Simulation summary

| formula | space group | theory | result |
|---|---|---|---|
| WMoO₆ | Cmm2, #35 | DFT-PBEsol | unit cell volume 446.1 Å³; number of atoms in the cell 32 |
| Au₂Lu | P6/mmm, #191 | DFT (r2SCAN) | unit cell volume 62.09 Å³; number of formula units Z 1 |
| PbSc | I4₁/amd, #141 | DFT (r2SCAN) | unit cell volume (Z = 4) 193.9 Å³ |
| GeSi6C | Pm | DFT-PBEsol | unit cell volume 140.1 Å³; number of atoms in the cell 8; volume per atom 17.51 Å³ |
| Pb₂CdMgCs₄ | C2/m, #12 | DFT (r2SCAN) | unit cell volume 773.8 Å³; number of formula units Z 2 |
| La4CuTi2O11 | P4/mmm | hybrid DFT (HSE06) | unit cell volume (Z = 1) 259.7 Å³ |
| Bi₃Ga₃Y₁₀ | P6̄2m, #189 | DFT (r2SCAN) | unit cell volume (Z = 1) 445.3 Å³ |
| AlGa₃N₂Sb₂ | Cmm2, #35 | HISS | unit cell volume (16 atoms) 290.5 Å³ |